Simulation summary

- PdAuSn₈ (C222): PBEsol unit cell volume 481.1 Å³, number of formula units Z 2